Calculated properties

When the (11̄0) Na₇Sr₈CaMn₈H₄₈ surface (F222) is calculated with DFT-r2SCAN, the surface formation energy is 0.39 J/m2.
We ran DFT-r2SCAN on the (011̄2) Ti₃TaIn₂N₂ surface (P3m1) and found that its surface formation energy is 1.73 J/m2.
We ran r2SCAN+rVV10 on the (100) Zr₃NbO surface (Pm3̄m) and found that its surface formation energy is 1.95 J/m2.
When the (011) Sc₅As₄Se surface (Immm) (terminated by half a plane of Se, with Sc beneath) is calculated with DFT-r2SCAN, the surface formation energy is 0.93 J/m2.
We ran r2SCAN+rVV10 on the (11-23) surface of SiB6CP6 (R3m) (remark: may be polar) and found that its surface formation energy is 2.51 J/m2.
When the (100) La₃Ga surface (Pm3̄m) is calculated with DFT-r2SCAN, the surface formation energy is 0.79 J/m2.
We ran DFT-HSE06 on the (111) fluorite-type uranium dinitride surface (18.1 Å film) and found that its surface formation energy is 1.09 J/m2.
When the (0001) VNi₃ surface (P6₃/mmc) (8.2 Å film) is calculated with vdW-DF-cx (remark: doubtful: it includes the strain energy of another functional's geometry), the surface formation energy is 2.84 J/m2.